{"formula": "orthorhombic NbFeCoIr", "sg": "Pmmm, orthorhombic", "xc": "r²SCAN", "energy above hull [meV/atom]": 191, "cohesive energy [eV/atom]": 5.95, "states at Fermi level [per eV per atom]": 0.64, "unenhanced Sommerfeld coefficient [mJ/(mol K²)]": 6.00, "density [g/cm³]": 12.33, "formation energy with spin-orbit coupling [eV/atom]": -0.214}
{"formula": "Mg3PdAu", "sg": "Cmcm", "xc": "r²SCAN", "energy above hull [meV/atom]": 37, "cohesive energy [eV/atom]": 3.09, "states at Fermi level [per eV per atom]": 0.28, "unenhanced Sommerfeld coefficient [mJ/(mol K²)]": 3.30, "density [g/cm³]": 7.16, "formation energy with spin-orbit coupling [eV/atom]": -0.562}
{"formula": "tetragonal Mg2AgBi", "sg": "P4/mmm, tetragonal", "xc": "r²SCAN", "energy above hull [meV/atom]": 156, "cohesive energy [eV/atom]": 2.25, "states at Fermi level [per eV per atom]": 0.36, "unenhanced Sommerfeld coefficient [mJ/(mol K²)]": 3.40, "density [g/cm³]": 6.79, "formation energy with spin-orbit coupling [eV/atom]": -0.091}
{"formula": "cubic Fe2NbGe", "sg": "Fm-3m, cubic", "xc": "r²SCAN", "energy above hull [meV/atom]": 177, "cohesive energy [eV/atom]": 5.01, "states at Fermi level [per eV per atom]": 0.29, "unenhanced Sommerfeld coefficient [mJ/(mol K²)]": 2.76, "density [g/cm³]": 8.72}
{"formula": "NdCo2Ge2", "sg": "I4/mmm", "xc": "r²SCAN", "energy above hull [meV/atom]": 0.0, "states at Fermi level [per eV per atom]": 0.54, "unenhanced Sommerfeld coefficient [mJ/(mol K²)]": 6.40, "density [g/cm³]": 8.13, "net moment without 4f moments [μB per formula unit]": 0.00}
{"formula": "Ti5SiSb3", "sg": "P63/mcm", "xc": "r²SCAN", "energy above hull [meV/atom]": 13, "cohesive energy [eV/atom]": 4.62, "states at Fermi level [per eV per atom]": 0.50, "unenhanced Sommerfeld coefficient [mJ/(mol K²)]": 10.62, "density [g/cm³]": 6.61, "formation energy with spin-orbit coupling [eV/atom]": -0.645}
{"formula": "TiCrCu4Al2", "sg": "P4/mmm", "xc": "r²SCAN", "energy above hull [meV/atom]": 61, "cohesive energy [eV/atom]": 4.07, "states at Fermi level [per eV per atom]": 0.33, "unenhanced Sommerfeld coefficient [mJ/(mol K²)]": 6.32, "density [g/cm³]": 6.38}
{"formula": "NaAg2RuBr8", "sg": "P2/m", "xc": "r2SCAN+rVV10", "energy above hull [meV/atom]": 10, "cohesive energy [eV/atom]": 2.76, "states at Fermi level [per eV per atom]": 0.47, "unenhanced Sommerfeld coefficient [mJ/(mol K²)]": 13.3, "density [g/cm³]": 5.05}
{"formula": "ZrPdSi", "sg": "Pnma", "xc": "r²SCAN", "energy above hull [meV/atom]": 0.0, "cohesive energy [eV/atom]": 5.86, "states at Fermi level [per eV per atom]": 0.07, "unenhanced Sommerfeld coefficient [mJ/(mol K²)]": 0.51, "density [g/cm³]": 7.61}
{"formula": "Cu2ZrSb2O4Se2", "sg": "I4/mmm", "xc": "r²SCAN", "energy above hull [meV/atom]": 101, "cohesive energy [eV/atom]": 4.62, "states at Fermi level [per eV per atom]": 0.008, "unenhanced Sommerfeld coefficient [mJ/(mol K²)]": 0.20, "density [g/cm³]": 6.99, "formation energy with spin-orbit coupling [eV/atom]": -1.428}
{"formula": "tetragonal SrFeZnP", "sg": "P4/nmm, tetragonal", "xc": "r2SCAN+rVV10", "energy above hull [meV/atom]": 186, "cohesive energy [eV/atom]": 3.55, "states at Fermi level [per eV per atom]": 0.48, "unenhanced Sommerfeld coefficient [mJ/(mol K²)]": 4.48, "density [g/cm³]": 4.87}
{"formula": "cubic Bi3SbAs4", "sg": "Pm-3m, cubic", "xc": "r2SCAN+rVV10", "energy above hull [meV/atom]": 65, "cohesive energy [eV/atom]": 2.81, "states at Fermi level [per eV per atom]": 0.12, "unenhanced Sommerfeld coefficient [mJ/(mol K²)]": 2.24, "density [g/cm³]": 8.39, "formation energy with spin-orbit coupling [eV/atom]": 0.058}
{"formula": "tetragonal Rh2IrAl3", "sg": "P4/mmm, tetragonal", "xc": "r²SCAN", "energy above hull [meV/atom]": 1, "cohesive energy [eV/atom]": 5.92, "states at Fermi level [per eV per atom]": 0.21, "unenhanced Sommerfeld coefficient [mJ/(mol K²)]": 2.94, "density [g/cm³]": 9.99, "formation energy with spin-orbit coupling [eV/atom]": -1.114}
{"formula": "BaSn2Sb2", "sg": "R-3m", "xc": "r2SCAN+rVV10", "energy above hull [meV/atom]": 106, "cohesive energy [eV/atom]": 3.39, "states at Fermi level [per eV per atom]": 0.009, "unenhanced Sommerfeld coefficient [mJ/(mol K²)]": 0.10, "density [g/cm³]": 5.27, "formation energy with spin-orbit coupling [eV/atom]": -0.436}
{"formula": "Na3Cd2HfO6", "sg": "C2/m", "xc": "r²SCAN", "energy above hull [meV/atom]": 58, "cohesive energy [eV/atom]": 4.38, "states at Fermi level [per eV per atom]": 0.30, "unenhanced Sommerfeld coefficient [mJ/(mol K²)]": 8.5, "density [g/cm³]": 6.20, "formation energy with spin-orbit coupling [eV/atom]": -1.983}
{"formula": "LaPtCu4", "sg": "P-6m2", "xc": "r²SCAN", "energy above hull [meV/atom]": 46, "cohesive energy [eV/atom]": 4.58, "states at Fermi level [per eV per atom]": 0.43, "unenhanced Sommerfeld coefficient [mJ/(mol K²)]": 6.06, "density [g/cm³]": 10.04, "formation energy with spin-orbit coupling [eV/atom]": -0.372}
{"formula": "CaIn2", "sg": "Imma", "xc": "r²SCAN", "energy above hull [meV/atom]": 61, "cohesive energy [eV/atom]": 2.83, "states at Fermi level [per eV per atom]": 0.35, "unenhanced Sommerfeld coefficient [mJ/(mol K²)]": 2.46, "density [g/cm³]": 5.47}
{"formula": "monoclinic AgCrZrS4", "sg": "P21/m, monoclinic", "xc": "r²SCAN", "energy above hull [meV/atom]": 73, "cohesive energy [eV/atom]": 4.53, "states at Fermi level [per eV per atom]": 0.30, "unenhanced Sommerfeld coefficient [mJ/(mol K²)]": 4.90, "density [g/cm³]": 4.45}
{"formula": "monoclinic Ti2WMoC3", "sg": "Cm, monoclinic", "xc": "r²SCAN", "energy above hull [meV/atom]": 52, "cohesive energy [eV/atom]": 7.14, "states at Fermi level [per eV per atom]": 0.34, "unenhanced Sommerfeld coefficient [mJ/(mol K²)]": 5.60, "density [g/cm³]": 8.65, "formation energy with spin-orbit coupling [eV/atom]": -0.593}
{"formula": "monoclinic KPdAs", "sg": "C2/m, monoclinic", "xc": "r2SCAN+rVV10", "energy above hull [meV/atom]": 36, "cohesive energy [eV/atom]": 3.31, "states at Fermi level [per eV per atom]": 0.45, "unenhanced Sommerfeld coefficient [mJ/(mol K²)]": 3.15, "density [g/cm³]": 4.85}
{"formula": "triclinic RbAg2MoBr8", "sg": "P-1, triclinic", "xc": "r2SCAN+U+rVV10", "energy above hull [meV/atom]": 71, "states at Fermi level [per eV per atom]": 0.44, "unenhanced Sommerfeld coefficient [mJ/(mol K²)]": 12.6, "density [g/cm³]": 4.96}
{"formula": "orthorhombic HfFe2Al10", "sg": "Cmcm, orthorhombic", "xc": "r²SCAN", "energy above hull [meV/atom]": 38, "cohesive energy [eV/atom]": 4.21, "states at Fermi level [per eV per atom]": 0.23, "unenhanced Sommerfeld coefficient [mJ/(mol K²)]": 7.0, "density [g/cm³]": 4.87, "formation energy with spin-orbit coupling [eV/atom]": -0.241}
{"formula": "tetragonal Mg8Ga", "sg": "I4/mmm, tetragonal", "xc": "r²SCAN", "energy above hull [meV/atom]": 35, "cohesive energy [eV/atom]": 1.86, "states at Fermi level [per eV per atom]": 0.35, "unenhanced Sommerfeld coefficient [mJ/(mol K²)]": 7.47, "density [g/cm³]": 2.26}
{"formula": "La6Ge3TeS2", "sg": "C2/m", "xc": "r2SCAN+rVV10", "energy above hull [meV/atom]": 49, "cohesive energy [eV/atom]": 5.47, "states at Fermi level [per eV per atom]": 0.16, "unenhanced Sommerfeld coefficient [mJ/(mol K²)]": 4.6, "density [g/cm³]": 5.79, "formation energy with spin-orbit coupling [eV/atom]": -1.622}